DFT results

YNi4Zn8 in I4/mmm by r²SCAN, harmonic -> phonon entropy at 298 K calculated with r2SCAN 445 J/(mol K), maximum Γ-point phonon frequency ω_max (r²SCAN, no non-analytic term correction) 291 cm-1, r2SCAN imaginary soft-mode frequency (most negative value, 0 if none) 0 cm-1, lowest optical phonon frequency ω_opt(Γ) in r2SCAN (< 0 if imaginary) 80 cm-1, r2SCAN phonon frequency averaged over all modes 158 cm-1, DFT-r2SCAN zero point energy 29.4 meV/atom
Mg7FeSi4O16 in P-1 by r²SCAN+U -> vibrational entropy at 50 K 8 J/(mol K), vibrational entropy at 100 K 59 J/(mol K), vibrational entropy at 200 K 224 J/(mol K), vibrational entropy at 298 K 389 J/(mol K), vibrational entropy at 600 K 778 J/(mol K), vibrational entropy at 1000 K 1109 J/(mol K)